Calculated properties

Calculations on bilayer Nb2AgS4 with r2SCAN+rVV10 (remark: this method failed a lab check: work of separation) yield a work of separation of 0.400 J/m². Calculations on YTaPt2Sn2 (space group Pmn2_1) with r2SCAN yield an elastic constant (C11) of 231 GPa, an elastic constant (C12) of 85.4 GPa, an elastic constant (C13) of 98.0 GPa, an elastic constant (C22) of 209 GPa, an elastic constant (C23) of 92.2 GPa and an elastic constant (C33) of 212 GPa. Calculations on the FeCo6Ga5(010) surface (space group Cmmm) (d_slab = 12.1 Å) with PBEsol+DMFT yield a largest lasting moment of a d shell in the paramagnet of 2.456 μB and a largest instantaneous moment of a d shell of 2.698 μB. Calculations on Cu2AuGeSe4 (space group I-42m) with r2SCAN yield a quadrupole coupling size (Ge) of 3.85 MHz, a highest NQR line (Ge) of 0.641 MHz, a field gradient Vzz (Se) of 25.6 ×10²¹ V/m² and a field gradient's asymmetry (Se) of 0.35. Calculations on Cu5Ga5O10N2 (space group P2/m) with r2SCAN+U+rVV10 yield a volume of 12.2 Å³ per atom. With r2SCAN, we obtain for Mn6RuRh (space group P4/mmm) a states at the Fermi level of 0.44 per eV per atom. Calculations on Ag2Zn3Al (space group C2/m) with r2SCAN yield a colour CIELAB (L*) of 91, a colour CIELAB (a*) of 1, a colour CIELAB (b*) of -1 and a colour CIELAB (C*) of 1. Calculations on LaRuIn4 (space group Pmma) with r2SCAN yield a plasma frequency of 3.23 eV, a rms Fermi velocity of 5.02 ×10⁵ m/s, a resistivity times mean free path of 25.1 ×10⁻¹⁶ Ω m², a lowest plasma frequency of 2.83 eV, a highest plasma frequency of 3.77 eV and a resistivity times mean free path along best axis of 18.2 ×10⁻¹⁶ Ω m². Calculations on free holes in beta-germanium diselenide (space group P2_1/c) with HSE06 yield a highest power factor over relaxation time (300 K) of 7.4 ×10¹⁰ W/(m K² s), a highest power factor over relaxation time (600 K) of 9.9 ×10¹⁰ W/(m K² s) and a highest power factor over relaxation time (900 K) of 10 ×10¹⁰ W/(m K² s). With BEEF-vdW, we obtain for B3N2P (space group P3m1) a volume of 7.8 Å³ per atom. Calculations on CaLa2Zn (space group P4/mmm) with r2SCAN yield a states at the Fermi level of 1.03 per eV per atom. Calculations on CsTbS2 (space group R-3m) with HLE17 yield a hole mass (harmonic mean over directions) of 0.738 m_e and a largest spin moment on one atom of 5.503 μB.